DFT results

| compound | space group | case | functional | remark | result |
|---|---|---|---|---|---|
| RbLaTe4 | P4/nbm | - | HSE06 | - | theoretical least direct gap 1.81 eV; theoretical band gap with spin-orbit coupling 0.94 eV; theoretical least direct gap with spin-orbit coupling 1.72 eV |
| SnInS₂ | P4/mmm | - | r²SCAN+rVV10 | - | formation energy -0.48 eV/atom |
| ellisite (Tl₃AsS₃) | - | constrained to the Tl₃SbS₃ lattice | r2SCAN | - | mean distance to the nearest neighbour 2.590 Å; mean distance from the As site to its 3 nearest neighbours 2.265 Å |
| Y₂Sr₂O₅ | P4/mmm | - | r2SCAN | - | mean electron effective mass 0.39 m_e |
| ordered K₁.₅Na₁.₅NO₄ | Pbcn | - | r2SCAN | - | mean Bader charge (K) 0.85 e; mean Bader charge (Na) 0.88 e; mean Bader charge (N) 0.83 e; mean Bader charge (O) -0.86 e |
| spodumene (AlLiSi₂O₆) | - | missing Li atom | r²SCAN with HSE06 band edges | further charges may be stable | unpaired electrons (charge 0) 1; unpaired electrons (charge -1) 0.00 |
| PtSi | I4/mcm | (110) surface, 11.6 Å film | AM05 | - | density of states within about 0.2 eV of the Fermi level 0.240 states/eV per atom |
| CO2 | Pbcn | -0.75% biaxial strain in the (100) plane | r²SCAN+D3(BJ) | - | hole mass (harmonic mean over directions) 3.061 m_e; energy relative to the unstrained cell 0.098 meV/atom; mean in-plane stress, positive in tension -0.145 GPa |
| ordered Ba₀.₈Sr₀.₂Te | R3̄m | - | HSE06 | - | theoretical band gap 2.29 eV |
| B2 NiMn | - | Ni(2p) photoemission peak, reference: NiAl, in space group 221 | r2SCAN | - | binding energy from the Fermi level 852.62 eV; binding energy shift -0.18 eV; initial state part of the shift 0.77 eV; screening part of the shift -0.95 eV |
| AuLaTeS | R3̄m | - | r²SCAN+rVV10 | - | elastic constant (C11) 105 GPa; elastic constant (C12) 68.8 GPa; elastic constant (C13) 26.8 GPa; elastic constant (C33) 41.3 GPa; elastic constant (C44) 5.2 GPa; elastic constant (C14) 0.0 GPa |
| MnCuAs | P4/nmm | -1% isotropic strain within the (001) plane | HSE12 | not the ground state; doubtful: it relaxed to a cell whose proportions differ from the given one's by over 8% | theoretical band gap 0.00 eV |
| Cr₂Ba₃O₈ | C2 | - | HSE06 | - | theoretical least direct gap 2.32 eV |
| AlVHf₂ | P4/mmm | - | r2SCAN | - | mean Bader charge (Hf) 0.63 e; mean Bader charge (V) -0.30 e; mean Bader charge (Al) -0.96 e |
| La3Co2B2N3 | I4/mmm | - | r2SCAN | - | states at the Fermi level per eV per atom of its element (La 5d) 0.21; states at the Fermi level per eV per atom of its element (La 4f) 0.028; states at the Fermi level per eV per atom of its element (Co 3d) 0.42; states at the Fermi level per eV per atom of its element (B 2p) 0.22; states at the Fermi level per eV per atom of its element (N 2p) 0.051 |
| GaCa₅Rb₉Br₁₀F₁₀ | I4 | - | derived from HSE06, and from the study of self-trapping (r²SCAN+rVV10, with the carrier's self-interaction removed), with any spin-orbit correction | - | theoretical band gap, with any spin-orbit shift, less the depth of the self-trapped hole's level 2.30 eV |
| ordered Zr₀.₇₅Ti₀.₂₅O₂ | P2₁ | - | r²SCAN+rVV10 | - | change of the mean refractive index with pressure 9.61 10⁻³ per GPa; largest stress-optic coefficient 17.9 per TPa; largest acousto-optic figure of merit for longitudinal sound 17.15 10⁻¹⁵ s³/kg; largest Brillouin figure n⁷p²/ρv 1073 10⁻⁹ m² s/kg |
| MnCo2InN | P4/mmm | +0.8% uniaxial strain along [001] | r2SCAN | doubtful | volume 11.9 Å³/atom |
| NiNb₁₁ | Immm | - | SevenNet-0 (machine-learned potential) | without LO-TO splitting | highest zone-center phonon frequency 167 cm-1 |
| Ir(111) on Mo2C(111) (ζ-Fe2N structure) | - | - | r²SCAN+rVV10 | this method failed its lab check | work of separation 4.23 J/m²; work of adhesion (at most twice the metal's surface energy) 4.23 J/m²; contact angle 63 degrees |
| PaBiO₄ | I4₁/amd | - | r2SCAN | - | elastic constant (C11) 339 GPa; elastic constant (C12) 126 GPa; elastic constant (C13) 116 GPa; elastic constant (C33) 372 GPa; elastic constant (C44) 48.2 GPa; elastic constant (C66) 32.7 GPa |
| CsRbCo2Cl6 | C2/c | - | r²SCAN+U+rVV10 | - | largest spin moment within a sphere 2.56 μB; best other order less best altermagnet -9.6 meV per magnetic atom |
| VTa₉O₂₅ | I4̄ | Tm-for-Ta substitution, Wyckoff position 8g (0.12, 0.68, 1.0), chemical potential limit giving the lowest defect formation energy | r²SCAN with HSE06 band edges | - | formation energy with Fermi level at valence band top (charge +1) 2.68 eV; formation energy with Fermi level at valence band top (charge -2) 6.36 eV |
| AlCo₃V₂ | P4/mmm | - | HSE06 | - | net magnetic moment 0.71 μB/atom |
| SrRhBi | Pnma | - | r²SCAN+rVV10 | - | theoretical band gap 0.00 eV |
| MgNaRbO₂ | C2/c | under an applied pressure of 5 GPa | r2SCAN | - | lowest optical phonon at the zone centre (negative if imaginary) 69.16 cm⁻¹; mean electronic relative permittivity 2.849; long-wavelength refractive index (mean over directions) 1.688 |
| Ni3CoSe6 | R3 | - | r2SCAN | - | magnetisation 0.061 T; spin polarisation at Fermi level -16 % |
| Cm(OH)₂F | P2₁/m | - | HSE06 | - | theoretical band gap 5.50 eV |
| SnCdAg₂Se₂S₂ | Fmm2 | Sr-for-Ag substitution, in the growth environment that most promotes this defect | r²SCAN+rVV10 with HSE06 band edges | - | formation energy with Fermi level at valence band top (charge +1) 0.80 eV; formation energy with Fermi level at valence band top (charge 0) 1.69 eV; formation energy with Fermi level at valence band top (charge -1) 3.24 eV |
| BiCuCa | P6₃/mmc | neutral missing Cu atom, Cu-rich growth conditions | r²SCAN+rVV10 | - | unrelaxed formation energy -0.38 eV; change of net moment 0.0 μB |
| PtBiO₃ | P2₁/m | - | r2SCAN | - | elastic constant (C11) 197 GPa; elastic constant (C12) 97.5 GPa; elastic constant (C13) 119 GPa; elastic constant (C22) 286 GPa; elastic constant (C23) 90.7 GPa; elastic constant (C33) 285 GPa |
| RbTlMoBr6 | P-31c | - | r²SCAN+U+rVV10 | - | field gradient Vzz (Mo) -0.111 ×10²¹ V/m²; field gradient's asymmetry (Mo) 0.00; quadrupole coupling size (Mo) 0.059 MHz; highest NQR line (Mo) 0.018 MHz; field gradient Vzz (Br) -22.5 ×10²¹ V/m²; field gradient's asymmetry (Br) 0.72 |